Computed values

With DFT-r2SCAN, we obtain for Bi<sub>2</sub>RuTi<sub>3</sub>Zr<sub>3</sub> (#189) a net magnetic moment of 0.00 μB/formula unit. Calculations on Sc<sub>2</sub>YLaO<sub>6</sub> (#31) with DFT-PBE yield a net magnetic moment of 0.00 μB/formula unit. With DFT-r2SCAN, we obtain for Be<sub>2</sub>Pd (#139) a net magnetic moment of 0.00 μB/formula unit. With DFT-PBEsol, we obtain for CuCo (#166) (remark: other calculations of this phase find no net moment) a net magnetic moment of 1.54 μB/formula unit. Calculations on LuBaLiS<sub>3</sub> (#12) with DFT-r2SCAN yield a net magnetic moment of 0.00 μB/formula unit. With r2SCAN+U, we obtain for CrPdO<sub>2</sub> delafossite a net magnetic moment of 0.00 μB/formula unit. Calculations on Ag16Cd7Ge8NbTe8Se24 (Cm) with r2SCAN+rVV10 yield a net magnetic moment of 0.00 μB/formula unit. Calculations on chalcopyrite silver aluminum selenide with HSEsol yield a net magnetic moment of 0.00 μB/formula unit. With r2SCAN+rVV10, we obtain for Bi<sub>2</sub>YLa<sub>2</sub> (#127) a net magnetic moment of 0.00 μB/formula unit. With DFT-r2SCAN, we obtain for Sn<sub>3</sub>Fe<sub>13</sub> (#221) a net magnetic moment of 34.04 μB/formula unit. Calculations on NpPt6B2 (P6/mmm) with DFT-r2SCAN yield a net magnetic moment of 0.00 μB/formula unit. With DFT-HSE06, we obtain for Fe3Al (P63/mmc) a net magnetic moment of 8.44 μB/formula unit. Calculations on Ga<sub>2</sub>MnGe (#136) with DFT-PBE yield a net magnetic moment of 0.00 μB/formula unit. With HSEsol, we obtain for Ni<sub>7</sub>Mn (#225) a net magnetic moment of 9.24 μB/formula unit. With DFT (LDA), we obtain for alpha-manganese telluride (#194) (remark: not the ground state) a net magnetic moment of 4.03 μB/formula unit. Calculations on Pt<sub>6</sub>IrMn (#139) with DFT (LDA) yield a net magnetic moment of 0.00 μB/formula unit. Calculations on VWNb<sub>2</sub>O<sub>8</sub> (#35) with DFT-PBE (remark: not the ground state) yield a net magnetic moment of 2.41 μB/formula unit. With DFT-HSE06, we obtain for CoTi2O5 (Cmcm) a net magnetic moment of 0.00 μB/formula unit. With DFT-r2SCAN, we obtain for Co<sub>6</sub>NbTaSc<sub>4</sub> (#139) (remark: another spin order may be lower) a net magnetic moment of 4.36 μB/formula unit. With DFT-r2SCAN, we obtain for WC-type hafnium nitride a net magnetic moment of 0.00 μB/formula unit. With DFT-r2SCAN, we obtain for IrAcK<sub>2</sub>O<sub>6</sub> (#12) a net magnetic moment of 0.00 μB/formula unit. With DFT-r2SCAN, we obtain for VAcO<sub>4</sub> (#33) a net magnetic moment of 0.00 μB/formula unit. Calculations on AgCoSc<sub>2</sub> (#123) with DFT-r2SCAN yield a net magnetic moment of 0.00 μB/formula unit. With r2SCAN+rVV10, we obtain for MoOCl (#11) a net magnetic moment of 1.00 μB/formula unit.